DFT results

Calculations on H7 La1 Mn1 Ni4 in No. 216 with r2SCAN meta-GGA yield a magnetization M of 0.23 μB/atom.
Calculations on Al1 Si3 Sr2 in No. 44 with r2SCAN meta-GGA yield an E_f of -0.41 eV atom⁻¹.
Calculations on the (100) surface of Al1 Ga1 Pd1 in No. 107 (6.7 Å thick film) with HSE06 hybrid DFT yield a calculated energy gap of 0.00 eV.
With r²SCAN+rVV10, we obtain for the (10-1) surface of Ba2 S4 V1 in No. 11 a surface IP of 2.95 eV.
With r²SCAN+SOC, we obtain for electron carriers in Al2 P1 Sb1 in No. 115 (remark: The undoped crystal's own electrons and holes change the coefficient by 10 μV/K or more up to 10¹⁸ per cm³ at 900 K, and the second set's often at heavier doping and lower temperature too. Those values hang on the gap, and on giving electrons and holes the same relaxation time. r2SCAN usually makes a gap too narrow. HSE06 gives these bands a gap of 1.05 eV) a (S²σ/τ)_max at T = 900 K subject to abs(S) ≥ 100 μV/K of 25 ×10¹⁰ W/(m K² s).
With r2SCAN meta-GGA, we obtain for Al2 Ir1 Pt1 Sn2 Y3 in No. 38 a ⟨q_Bader⟩(Y) of 1.65 e, a ⟨q_Bader⟩(Ir) of -3.07 e, a ⟨q_Bader⟩(Pt) of -1.59 e, a ⟨q_Bader⟩(Al) of 1.43 e and a ⟨q_Bader⟩(Sn) of -1.58 e.
Calculations on Hf2GeAs in R-3m with r2SCAN meta-GGA yield a DOS at EF of 0.38 per eV per atom.
Calculations on Cu1 La4 Pd12 in No. 229 with r2SCAN meta-GGA (remark: metallic, and in good metals electrons carry most of the heat) yield an electronic thermal conductivity from the Wiedemann–Franz law at 300 K of 70 W/mK, a Pugh's ratio B/G of 3.65, a P-wave velocity VP of 4.06 km/s, a shear sound velocity of 1.82 km/s, an average sound velocity of 2.05 km/s, a Debye temperature TD of 231 K and a minimum phonon thermal conductivity of 0.61 W/mK.
Calculations on Al1 O3 Si1 in No. 162 (keeping the InSiO3 lattice) with HSE06+BSE yield a refractive index at 589 nm including excitonic effects of 1.861.
With r2SCAN meta-GGA, we obtain for Mn3Al9Ge in P63/mmc a maximum sphere-projected spin moment of 2.27 μ_B and a stabilization energy of the best altermagnetic state over the best competing magnetic state of -86 meV per magnetic atom.
With r2SCAN meta-GGA, we obtain for F6 Ga1 K1 Pb1 in No. 149 a Ga 4s PDOS per atom integrated over occupied states of 0.4, a gallium 4s band centre (filled states only, valence band top at zero) of -5.63 eV, a Ga 4p PDOS per atom integrated over occupied states of 0.6, a gallium 4p band centre (filled states only, valence band top at zero) of -3.91 eV, a F 2p PDOS per atom integrated over occupied states of 5.6 and a fluorine 2p band centre (filled states only, valence band top at zero) of -2.48 eV.
Calculations on the 99Ru nuclear gamma resonance (NGR) spectrum of Pt1 Ru1 Sc2 in No. 225 with r2SCAN meta-GGA yield a chemical isomer shift of Ru relative to ruthenium metal of -0.23 mm/s and a quadrupole coupling eQV_zz at the Ru site of 0.00 mm/s.